{"compound": "Ir2Rh4Al3Ge3", "space_group": "Pmmm", "method": "r2SCAN", "conventional cell volume (12 atoms) [Å³]": 165.6}
{"compound": "BeHg2Zn2Te5", "space_group": "R3m", "method": "PET-OMAD-S (machine-learned potential)", "unit-cell volume (hexagonal axes) [Å³]": 880.8, "number of atoms in the cell": 30, "volume per atom [Å³]": 29.36}